With LDA, we obtain for AlIn2GaAs2P2 [Pmm2] a volume of the unit cell (8 atoms) of 187.9 Å³.
With LDA, we obtain for B4N3Sb [P-6m2, #187] a volume of the unit cell of 97.71 Å³ and a number of atoms in the cell of 8.
Calculations on Pd3TeS3Se2 [Cm, #8] with r2SCAN+D3(BJ)+SOC yield a volume of the unit cell of 342.9 Å³ and a number of formula units Z of 2.
With PBEsol, we obtain for Pd2AgGe [P4/mmm] a volume of the unit cell (Z = 1) of 60.40 Å³.